CaMg7O8 (P3m1) by vdW-DF3-opt2 => cell volume (Z = 1) 201.2 Å³
Li2Zn2AsP (Cm) by PBEsol => cell volume 370.8 Å³, number of formula units Z 4
aluminum monoxycarbide (P-4m2, tetragonal) by r2SCAN => cell volume (4 atoms) 44.26 Å³, volume per atom 11.06 Å³
RuCu2 (Cmcm, orthorhombic) by AM05 => cell volume (Z = 4) 146.5 Å³
KGaTe2 (I-42d, tetragonal) by MS0 => cell volume 594.5 Å³, number of formula units Z 4
LaMn4Ga8 (I4/mmm) by PET-OMat-S (machine-learned potential) => cell volume 418.3 Å³, number of atoms in the cell 26
ZrTi5Co4Si6 (Amm2, orthorhombic) by HSE06 => cell volume (32 atoms) 434.3 Å³, volume per atom 13.57 Å³
Cs2NbSbO6 (Fm-3m, cubic) by MACE-MPA-0 (machine-learned potential) => cell volume (40 atoms) 581.3 Å³, volume per atom 14.53 Å³
FePdGa3 (P3m1, trigonal) by r2SCAN => cell volume 77.15 Å³, number of formula units Z 1, volume per atom 15.43 Å³
famatinite-type InGa3P4 (I-42m) by r2SCAN => cell volume 344.2 Å³, number of atoms in the cell 16
Ni4Ag5 (I4/mmm, tetragonal) by PBEsol => cell volume 250.6 Å³, number of formula units Z 2
NaLiAu2Pb2Te4 (P2, monoclinic) by optB88-vdW => cell volume (10 atoms) 317.8 Å³
GaAl2As3 (C2221, orthorhombic) by PET-OMAD-S (machine-learned potential) => cell volume 548.6 Å³, number of formula units Z 4, volume per atom 22.86 Å³
NiCu2Sn (P-6m2, hexagonal) by PBEsol => cell volume (Z = 1) 61.82 Å³
NpOSe (P4/nmm, tetragonal) by MACE-MPA-0 (machine-learned potential) => cell volume (Z = 2) 104.7 Å³
low quartz (silica) by PBEsol => cell volume 115.4 Å³, number of atoms in the cell 9, volume per atom 12.82 Å³
CuMg2V2O8 (P21/c) by r2SCAN => cell volume (26 atoms) 286.0 Å³
Na3AgTa2Sb2O12 (R3, rhombohedral) by SevenNet-0 (machine-learned potential) => cell volume (hexagonal axes, Z = 3) 728.5 Å³
Heusler TiRu2Al (Fm-3m) by PBE => cell volume (Z = 4) 226.9 Å³
RuRh2Pt (I-4m2, tetragonal) by PET-OMAD-S (machine-learned potential) => cell volume (Z = 2) 110.3 Å³, volume per atom 13.79 Å³
LaYAu3 (Cmcm) by r2SCAN => cell volume 486.6 Å³, number of atoms in the cell 20
B4N3P (P-6m2, hexagonal) by PBE+D3(BJ) => cell volume (8 atoms) 84.97 Å³
TiAg2 (Cmcm, orthorhombic) by PBEsol (remark: not the ground state) => cell volume 196.0 Å³, number of formula units Z 4
Y2Ni2O5 (P42/m) by r2SCAN0 => cell volume (Z = 2) 202.3 Å³
Pb2CaAsBr2Cl (P4/mmm, tetragonal) by LDA => cell volume 206.8 Å³, number of formula units Z 1
MnPt3Zn4 (I4/mmm) by r2SCAN => cell volume 227.2 Å³, number of atoms in the cell 16
Sc3AlSi2 (Immm, orthorhombic) by r2SCAN => cell volume 225.1 Å³, number of formula units Z 2, volume per atom 18.76 Å³
sodium nitrate (R32, rhombohedral) by LDA => cell volume (hexagonal axes, 15 atoms) 176.1 Å³, volume per atom 11.74 Å³
Cu4Au5Al (P4/mmm, tetragonal) by r2SCAN => cell volume (10 atoms) 147.7 Å³, volume per atom 14.77 Å³
EuGe2-type barium disilicide by r2SCAN => cell volume (Z = 1) 76.67 Å³
NaAlSe2 (R-3m, rhombohedral) by MACE-MPA-0 (machine-learned potential) => cell volume (hexagonal axes) 253.0 Å³, number of atoms in the cell 12
V4NiAs (P4/mcc, tetragonal) by PBE => cell volume (Z = 2) 162.2 Å³, volume per atom 13.52 Å³